Ti₂Ge in #62 by r2SCAN (remark: metallic, and in good metals electrons carry most of the heat) => bulk/shear modulus ratio 1.80, v_l 6.21 km s⁻¹, sound velocity v_T (shear mode) 3.51 km s⁻¹, average sound velocity 3.90 km s⁻¹, Debye temperature 462 K, minimum lattice thermal conductivity 1.2 W/(m·K)
Pr₅Bi₃ in #193 by r²SCAN+rVV10 => shear modulus 31.4 GPa, modulus of elasticity in tension 80.2 GPa, Poisson's ratio (μ) 0.28, calculated density 8.52 g cm⁻³, hydrostatic bulk modulus 59.1 GPa, elastic anisotropy index Aᵁ 0.08
Ag₂CdGeS₄ in #121 by r2SCAN => incompressibility 62 GPa
Cu₂Cd₀.₇₅Mg₀.₂₅SiSe₄ in #31, statistically disordered mixed crystal by HSE06 => computed SOC-corrected band gap 1.67 eV, computed bandgap bowing coefficient b 0.08 eV
C16H20CoN14S2 in P-1, (111) surface, ending in S (out of HNS) over CH, HN (out of HNS) and CH2, from the bulk band edges by r²SCAN+rVV10 => surface ionisation energy 5.50 eV
HfTaSSe₃ in #156, neutral Hf vacancy (VHf), 24-atom cell, chemical potentials of the pure elements by MS0 (remark: doubtful: it includes the strain energy of another functional's geometry) => formation energy 6.84 eV
Na₂Ag₂CuCl₆ in #12 by r²SCAN shifted to the HSE06 gap => computed onset energy in excess of the band gap E_g 0.04 eV, direct absorption edge (α = 10 μm⁻¹) 1.81 eV, direct-transition absorption coefficient α(589 nm) 32 per μm, photovoltaic efficiency limit of a 0.5 μm film from direct optical transitions 27.3 %
NaPb₂LaBr₈ in #10 by r²SCAN+rVV10 => E(VB) − E(VB−1) 0.04 eV
KAg₂VBr₆ in #1 by r²SCAN+U+rVV10 => energy above hull (E_hull) 51 meV atom⁻¹, calculated density 4.62 g cm⁻³
BiVO₄ (BVO) in #52 by r2SCAN => computed direct band gap with SOC 2.57 eV
linzhiite (iron disilicide), dilute Al dopant by r2SCAN => E_sol(Al_Si) -0.38 eV, ΔH_sol(Al on Si site) at saturation -0.08 eV, relaxation volume of Al on the Si site 2.7 Å^3
Na₂CrHf₂Te₆ in #12 by r²SCAN+rVV10 => mean Bader atomic volume of sodium 9.9 Å^3, mean Bader atomic volume of chromium 13.5 Å^3, mean Bader atomic volume of hafnium 15.0 Å^3, mean Bader atomic volume of tellurium 43.3 Å^3